Simulation summary

Compound; Symmetry; Method; Result
monoclinic In₂Al₂PAs₃; No. 8; r2SCAN meta-GGA; lowest optical phonon at the zone centre (negative if imaginary) 48.32 cm⁻¹
monoclinic BiO₂; No. 15; DFT (PBEsol); lowest optical phonon at the zone centre (negative if imaginary) 51.53 cm⁻¹
tetragonal PdNi₃Si₂; No. 99; DFT (PBEsol); "lowest optical phonon at the zone centre (negative if imaginary) 123.6 cm⁻¹; resistivity from phonons at 300 K (in the basal plane) 12.65 μΩ cm; resistivity from phonons at 300 K (along c) 14.75 μΩ cm; electron-phonon coupling constant λ 0.142; electrons' mean free path at 300 K 21.26 nm"
HfCo2Cu; P4/mmm; DFT (PBEsol); lowest optical phonon at the zone centre (negative if imaginary) 144.6 cm⁻¹